r2SCAN+rVV10 gives Rb2UNp2S6 (C2/m, #12) a ΔHf of -1.88 eV per atom.
r2SCAN+rVV10 gives Cs2SeI4 (I4/mmm, #139) a ΔHf of -1.01 eV per atom.
r2SCAN predicts that Cs4K2CuSi2O8 (P4_2/mnm, #136) has a ΔHf of -2.16 eV per atom.
r2SCAN predicts that LiBa2Fe2N3 (C2/c, #15) has a ΔHf of -0.65 eV per atom.
r2SCAN gives Ca6Ir2In (Immm, #71) a ΔHf of -0.39 eV per atom.
r2SCAN predicts that chalcopyrite CuGaS2 (I-42d) has a ΔHf of -0.73 eV per atom.
LDA gives ordered Cd0.5Zn0.5Se0.5Te0.5 (Cc, #9) (remark: doubtful: it includes the strain energy of another functional's geometry) a ΔHf of -0.47 eV per atom.
HSE06+D3 predicts that Na2BaBi2 (R-3m, #166) has a ΔHf of -0.69 eV per atom.